crystal, symmetry, functional, result
NaLiFeO₃, Fdd2, r²SCAN+U, conventional cell volume 927.4 Å³; number of atoms in the cell 96
YTlSSe, P6̄m2, PET-MAD-S 1.6 (machine-learned potential), volume of the unit cell (8 atoms) 221.5 Å³; volume per atom 27.69 Å³
In₂B₂As₃Sb, Fmm2, GGA-PBEsol, volume of the conventional unit cell 682.1 Å³; number of atoms in the cell 32
MgCuGe, P4/nmm, GGA-PBEsol, unit-cell volume (Z = 2) 97.38 Å³
TlI (thallous iodide), Fm3̄m, DFT-LDA, cell volume V (8 atoms) 313.4 Å³; volume per atom 39.18 Å³
AgAlSiTe4, I-4, r²SCAN+rVV10, conventional cell volume 424.9 Å³; number of formula units Z 2
LiYPdSn, F-43m, PET-OMat-S (machine-learned potential), unit cell volume (Z = 4) 307.5 Å³
GaSiN₂, P6₃/mmc, GGA-PBEsol, cell volume 90.02 Å³; number of atoms in the cell 8
K2NaScCl6, P21/c, r²SCAN+rVV10, cell volume V (Z = 2) 517.0 Å³
Li₁₅Au₄, I4̄3d, r2SCAN meta-GGA, cell volume V (76 atoms) 1246 Å³; volume per atom 16.39 Å³
Cr₂Ru₃Ir₃, Fmmm, GGA-PBEsol, unit cell volume (Z = 4) 422.1 Å³; volume per atom 13.19 Å³
In₄BPAs₄, Imm2, HSE06 hybrid DFT, unit cell volume 490.9 Å³; number of atoms in the cell 20; volume per atom 24.54 Å³